1. ScMgRh4Al2 (space group P4/mmm): r2SCAN ωp 4.29 eV, root-mean-square Fermi velocity 6.89 ×10⁵ m/s, bulk resistivity × electron mean free path 19.9 ×10⁻¹⁶ Ω m², plasma frequency along the direction where it is lowest 4.19 eV, ħω_p (max) 4.50 eV, product of resistivity and electron mean free path along the most favourable axis 18.4 ×10⁻¹⁶ Ω m²
2. AsTeTi (space group Immm, #71): isotropic Eliashberg theory in r2SCAN superconducting critical temperature Tc (isotropic Migdal–Eliashberg, r2SCAN) 0.0 K
3. Al2CNb4 (space group Fd-3m, #227): r2SCAN E_form -0.4 eV atom⁻¹
4. NbFeRhPt (space group Pmmm): r2SCAN + SOC m_orb(Pt) for M ∥ a 0.015 μ_B
5. ClO3PbV(001) slab (space group Pnma, #62), 7.1 Å film: r2SCAN surface electron affinity χ 5.1 eV
6. Mg2RhZr (space group P4mm, #99): r2SCAN density of electronic states at εF 0.62 per eV per atom
7. CsK2Se4V (space group I-42m, #121): r2SCAN+rVV10 cesium 5p occupation number per atom 6.0, Cs 5p-band center vs. VBM (occupied states) -7.90 eV, potassium 3p occupation number per atom 6.0, K 3p-band center vs. VBM (occupied states) -13.35 eV, vanadium 3d occupation number per atom 3.7, V 3d-band center vs. VBM (occupied states) -1.87 eV
8. Br2FY (space group Immm, #71): r2SCAN+rVV10 ΔE_hull 51 meV atom⁻¹, atomization energy per atom 4.94 eV atom⁻¹, mass per unit volume 3.94 g/cc
9. O3TiV (space group R-3, #148), neutral vanadium-site vacancy, V-rich: r2SCAN+U change in net magnetic moment 1 μ_B
10. AlAuI4 (space group I-4, #82): N12 bulk modulus 3 GPa
11. GeSe4Sn2 (space group C2/m, #12): PET-OMAD-S (machine-learned potential) bulk modulus 44 GPa
12. sulvanite Cu3NbS4 (space group P-43m), holes: HSE06 + SOC maximum power factor per unit relaxation time (PF/τ) at room temperature 16 ×10¹⁰ W/(m K² s), maximum power factor per unit relaxation time (PF/τ) at 600 K 41 ×10¹⁰ W/(m K² s), maximum power factor per unit relaxation time (PF/τ) at 900 K 58 ×10¹⁰ W/(m K² s)